Simulation summary

SrAg2V4O12 (space group P4/nbm) by DFT (r2SCAN) -> energy separation ΔE to the next valence band 0.00 eV
C₁₈H₁₈Br₂N₂O₂ (space group P1̄) by r2SCAN+rVV10 -> energy separation ΔE to the next valence band 0.03 eV
Sr5PbTe6 (space group C2/m) by r2SCAN+rVV10 -> energy separation ΔE to the next valence band 0.00 eV
C₁₁H₅N₃O₄ (space group P1̄) by r2SCAN+rVV10 -> energy separation ΔE to the next valence band 0.03 eV
Rb₂K₃NaCl₆ (space group C2/m) by r2SCAN+rVV10 -> energy separation ΔE to the next valence band 0.00 eV
Sr₂DyBiO₆ (space group R3̄) by DFT (r2SCAN) -> energy separation ΔE to the next valence band 0.04 eV
Cs₃La₂DyTe₆ (space group C2/m) by r2SCAN+rVV10 -> energy separation ΔE to the next valence band 0.00 eV
Lu₃AuO₆ (space group P1̄) by DFT (r2SCAN) -> energy separation ΔE to the next valence band 0.12 eV
NaPbAlF₆ (space group P3̄1c) by DFT (r2SCAN) -> energy separation ΔE to the next valence band 0.54 eV
Cs₃Na₃CdCl₈ (space group R3̄m) by r2SCAN+rVV10 -> energy separation ΔE to the next valence band 0.00 eV
C₂H₆ClN₅O₄ (space group P1̄) by r2SCAN+rVV10 -> energy separation ΔE to the next valence band 0.14 eV
BaGeF₆ (space group R3̄m) by DFT (r2SCAN) -> energy separation ΔE to the next valence band 0.41 eV
ZnAs₂ (space group P4₃2₁2) by DFT (r2SCAN) -> energy separation ΔE to the next valence band 0.00 eV
Cs2Na2ZrTe4 (space group C222) by r2SCAN+rVV10 -> energy separation ΔE to the next valence band 0.60 eV
In₃AsO₇ (space group C222₁) by DFT (r2SCAN) -> energy separation ΔE to the next valence band 0.16 eV
SrTiSi₂O₇ (space group Cmcm) by DFT (r2SCAN) -> energy separation ΔE to the next valence band 0.00 eV
Ba₃Ga₂Sb₄ (space group C2/c) by r2SCAN+rVV10 -> energy separation ΔE to the next valence band 0.32 eV
C₁₅H₁₆ClNO₂S (space group P1̄) by r2SCAN+rVV10 -> energy separation ΔE to the next valence band 0.00 eV
K2HfSeS2 (space group Cmcm) by r2SCAN+rVV10 -> energy separation ΔE to the next valence band 0.35 eV
Zr₂O(AsO₄)₂ (space group Cmce) by DFT (r2SCAN) -> energy separation ΔE to the next valence band 0.00 eV
Ba4CaZr5O15 (space group Cmmm) by DFT (r2SCAN) -> energy separation ΔE to the next valence band 0.00 eV
AgS₂IO₈ (space group C2/m) by r2SCAN+rVV10 -> energy separation ΔE to the next valence band 0.63 eV
Rb2NaAl3F12 (space group R-3m) by DFT (r2SCAN) -> energy separation ΔE to the next valence band 0.00 eV
AcAgSeS (space group R3̄m) by r2SCAN+rVV10 -> energy separation ΔE to the next valence band 0.00 eV